{"formula": "trigonal O6PbSb2", "sg": "P-31m, no. 162", "xc": "HSE06", "cell volume V [Å³]": 132.8, "number of atoms in the cell": 9}
{"formula": "cubic CdNiRhSc", "sg": "F-43m, no. 216", "xc": "HSE06", "cell volume V [Å³]": 251.4, "number of atoms in the cell": 16}
{"formula": "wilkmanite (Ni3Se4)", "sg": "C2/m, no. 12", "xc": "SevenNet-0 (machine-learned potential)", "cell volume V (Z = 2) [Å³]": 236.2}
{"formula": "orthorhombic HgC4N2H4Br2", "sg": "Imma, no. 74", "xc": "r2SCAN+rVV10", "cell volume V [Å³]": 729.6, "number of atoms in the cell": 52}
{"formula": "trigonal Ge2S5Se5Sn3", "sg": "P3m1, no. 156", "xc": "rev-vdW-DF2", "cell volume V (15 atoms) [Å³]": 348.4, "volume per atom [Å³]": 23.23}
{"formula": "half-Heusler LiMgSb", "sg": "F-43m", "xc": "HSEsol", "cell volume V [Å³]": 285.7, "number of atoms in the cell": 12, "volume per atom [Å³]": 23.81}
{"formula": "tetragonal BiCuO2", "sg": "P4mm, no. 99", "xc": "SevenNet-l3i5 (machine-learned potential)", "cell volume V [Å³]": 58.99, "number of formula units Z": 1}
{"formula": "AuGaTe", "sg": "P21/c", "xc": "r2SCAN", "cell volume V (Z = 4) [Å³]": 310.4, "volume per atom [Å³]": 25.87}
{"formula": "tetragonal AsNb", "sg": "I41md, no. 109", "xc": "PET-OMat-S (machine-learned potential)", "cell volume V [Å³]": 142.9, "number of formula units Z": 4, "volume per atom [Å³]": 17.87}
{"formula": "orthorhombic InLiMgO3", "sg": "Imm2, no. 44", "xc": "LDA", "cell volume V [Å³]": 120.6, "number of atoms in the cell": 12}
{"formula": "monoclinic Ge3O8Pb", "sg": "P2/m, no. 10", "xc": "r2SCAN", "cell volume V [Å³]": 124.8, "number of atoms in the cell": 12}
{"formula": "Co3CuAl2", "sg": "P3m1", "xc": "EAM (force field)", "remark": "doubtful: it relaxed to a cell whose proportions differ from the given one's by over 8%", "cell volume V (Z = 1) [Å³]": 77.42}
{"formula": "rhombohedral Al3As2InSb2", "sg": "R3m, no. 160", "xc": "LDA", "cell volume V (hexagonal axes) [Å³]": 642.9, "number of formula units Z": 3}
{"formula": "tetragonal AgAuPt2Zr8", "sg": "I4/mmm, no. 139", "xc": "MACE-MPA-0 (machine-learned potential)", "cell volume V [Å³]": 490.1, "number of formula units Z": 2}
{"formula": "trigonal CoNi2Si4Ti2", "sg": "P3m1, no. 156", "xc": "PBEsol", "cell volume V (9 atoms) [Å³]": 122.5, "volume per atom [Å³]": 13.61}
{"formula": "orthorhombic AlPdYZn2", "sg": "Imm2, no. 44", "xc": "LDA", "cell volume V (Z = 2) [Å³]": 171.6}